Simulation summary

Crystal; Space group; System; Theory; Remark; Result
YNiHgGe2; I-4m2; on the lattice of YNiHgSi2; GGA-PBEsol; -; N(E) within ~0.2 eV of E_F 0.236 states/eV per atom
SrAuIn2Ge; I4mm, #107; +1% uniaxial deformation along [110], cell otherwise fixed; LDA; -; "N(E) within ~0.2 eV of E_F 0.251 states/eV per atom; strain energy per atom 0.784 meV per atom; uniaxial stress (+ tensile, − compressive) 1.024 GPa"
Hf2OCl5; I4/mmm, #139; +2% biaxial strain parallel to (001); HSE; -; N(E) within ~0.2 eV of E_F 0.269 states/eV per atom
Ti2V2CN3; Pm, #6; -; r2SCAN+rVV10; -; N(E) within ~0.2 eV of E_F 0.344 states/eV per atom
NdPd2Sn2; I4/mmm, #139; -; GGA-PBEsol; doubtful; "N(E) within ~0.2 eV of E_F 2.139 states/eV per atom; spin polarisation in the vicinity of the Fermi level 69.01 %"
LaBi3; -; (100) film, about 9 Å thick ({110} on the underlying tetragonal axes), with Pb for the outermost Bi; HSE; doubtful; N(E) within ~0.2 eV of E_F 0.528 states/eV per atom
AgCuBi; I4mm, #107; -; LDA; -; "N(E) within ~0.2 eV of E_F 0.274 states/eV per atom; average v_F 11.27 10⁵ m/s"
MnFe2PdNi2; P4mm; (110) surface, 5.5 Å film; r²SCAN; -; "N(E) within ~0.2 eV of E_F 0.646 states/eV per atom; spin polarisation in the vicinity of the Fermi level -62.46 %; maximum site-projected spin moment 4.170 Bohr magnetons"
Mo2ZnC; P-6m2, #187; -; HSE; -; "N(E) within ~0.2 eV of E_F 0.297 states/eV per atom; average v_F 3.367 10⁵ m/s"
LaZn4; Cmcm, #63; -; r²SCAN; -; N(E) within ~0.2 eV of E_F 0.534 states/eV per atom
Ti3Ag3Co2; R-3m; on the lattice of Ti3Ag3Pt2; GGA-PBEsol; -; "N(E) within ~0.2 eV of E_F 1.265 states/eV per atom; spin polarisation in the vicinity of the Fermi level -7.30 %; maximum site-projected spin moment 0.769 Bohr magnetons"
Pr2O2Se; P-3m1, #164; fixed Pr2O2S cell; r2SCAN+SOC; doubtful: the run may have ended in a false, metastable or unconverged electronic or spin state; "N(E) within ~0.2 eV of E_F 1.678 states/eV per atom; magnitude of the largest atomic orbital magnetic moment 0.605 Bohr magnetons"
Sc2MnNi3; Cmmm; -; optB88-vdW; -; "N(E) within ~0.2 eV of E_F 0.711 states/eV per atom; spin polarisation in the vicinity of the Fermi level -24.14 %; maximum site-projected spin moment 3.309 Bohr magnetons"
FeGa2Si; P63/mmc, #194; fixed FeAl2Si cell; WC; -; N(E) within ~0.2 eV of E_F 0.384 states/eV per atom
Zr2RhCu3Al2; P3m1, #156; -; r2SCAN+SOC; -; N(E) within ~0.2 eV of E_F 0.538 states/eV per atom
ordered Hf2Sn0.5Ge0.5 (101); P4/mcc, #124; 6.3 Å thick film; GGA-PBEsol; -; N(E) within ~0.2 eV of E_F 0.953 states/eV per atom